According to DFT-r2SCAN, D03-ordered Fe$_{3}$Al has a theoretical density of 6.67 g/cm3, a formation energy ΔE$_{cp}$ relative to the most competing phases of 46 meV/atom, a crystal binding energy relative to isolated atoms of 4.54 eV atom⁻¹ and a N(E$_{F}$) of 1.13 per eV per atom. In experiments on it, the density is 6720 kg/m³ (DO3, nominal Fe3Al, alloy listed with about 2.5 wt% Cr and 1 wt% Nb).
According to r2SCAN+rVV10, Ba$_{2}$CaP$_{2}$ (No. 63) has a theoretical density of 3.79 g/cm3, a formation energy ΔE$_{cp}$ relative to the most competing phases of 31 meV/atom and a crystal binding energy relative to isolated atoms of 4.03 eV atom⁻¹.
According to DFT-r2SCAN, amorphous Co90Hf10 (remark: a learned potential made the glass) has a density (d) of 9.916 g/cm3 and a formation energy of 0.013 eV atom⁻¹.
According to DFT-r2SCAN, CaF2-type NiSi$_{2}$ (under uniaxial strain of +2% in the [110] direction) has a theoretical density of 4.855 g/cm3, a ⟨d$_{NN}$⟩ of 2.329 Å, a minimum first-shell distance around Si of 2.329 Å, a longest Si bond length in the first coordination shell of 2.345 Å and a strain averaged over the two transverse directions of -0.688 %. In the lab, unstrained NiSi2 (Fm-3m) shows a density of 4.83 g/cm³.
At the DFT-PBEsol level, BaSrSb (No. 129) shows a theoretical density of 4.972 g/cm3, a ⟨d$_{NN}$⟩ of 3.442 Å, a lattice parameter along the a axis of 5.043 Å, a c-axis lattice parameter of 9.106 Å and a ⟨d⟩ from the Sr site to its 8 NNs of 3.489 Å.
According to DFT-r2SCAN, TaNb$_{5}$C$_{6}$ (No. 155) has a theoretical density of 7.552 g/cm3, a ⟨d$_{NN}$⟩ of 2.133 Å, a lattice parameter along the a axis of 6.408 Å, a c-axis lattice parameter of 13.31 Å and a ⟨d⟩ from the C site to its 4 NNs of 2.156 Å.
At the r2SCAN+rVV10 level, amorphous Zr65Ta29Hf6 oxide (remark: a learned potential made the glass) shows a mass per unit volume of 6.56 g/cm3.
According to DFT-r2SCAN, Zn5In2S8 (I-4m2) has a theoretical density of 4.16 g/cm3, a formation energy ΔE$_{cp}$ relative to the most competing phases of 27 meV/atom and a crystal binding energy relative to isolated atoms of 3.27 eV atom⁻¹.
According to DFT-r2SCAN, Hf$_{4}$Pt$_{2}$In$_{5}$ (No. 10) has a theoretical density of 12.03 g/cm3, a formation energy ΔE$_{cp}$ relative to the most competing phases of 45 meV/atom, a crystal binding energy relative to isolated atoms of 5.00 eV atom⁻¹ and a N(E$_{F}$) of 0.40 per eV per atom.
According to DFT-r2SCAN, Sm$_{3}$(BO$_{3}$)S$_{3}$ (No. 2) has a theoretical density of 5.79 g/cm3 and a formation energy ΔE$_{cp}$ relative to the most competing phases of -5 meV/atom.
According to DFT-r2SCAN, BaWCu$_{2}$ (No. 51) has a theoretical density of 8.28 g/cm3, a formation energy ΔE$_{cp}$ relative to the most competing phases of 102 meV/atom, a crystal binding energy relative to isolated atoms of 4.37 eV atom⁻¹ and a N(E$_{F}$) of 0.48 per eV per atom.
At the r2SCAN+rVV10 level, 45.2SnO$_{2}$-25.8SiO$_{2}$-21.5ZrO$_{2}$-7.5In$_{2}$O$_{3}$ glass (mol%) (remark: a learned potential made the glass) shows a mass per unit volume of 5.43 g/cm3.
According to DFT-r2SCAN, Fe6CoGe (Fm-3m) has a theoretical density of 8.08 g/cm3, a formation energy ΔE$_{cp}$ relative to the most competing phases of 109 meV/atom, a crystal binding energy relative to isolated atoms of 4.57 eV atom⁻¹ and a N(E$_{F}$) of 0.85 per eV per atom.
According to DFT-r2SCAN, SrMgCl$_{4}$ (No. 13) has a theoretical density of 2.77 g/cm3, a formation energy ΔE$_{cp}$ relative to the most competing phases of 35 meV/atom and a crystal binding energy relative to isolated atoms of 3.92 eV atom⁻¹.
At the r2SCAN+rVV10 level, CuMg12Zn3Te16 (I-43m) shows a theoretical density of 4.22 g/cm3, a crystal binding energy relative to isolated atoms of 3.05 eV atom⁻¹ and a N(E$_{F}$) of 0.306 per eV per atom.
According to r2SCAN+rVV10, AgZn$_{2}$GaS$_{4}$ (No. 82) has a theoretical density of 4.48 g/cm3, a formation energy ΔE$_{cp}$ relative to the most competing phases of 22 meV/atom and a crystal binding energy relative to isolated atoms of 3.51 eV atom⁻¹.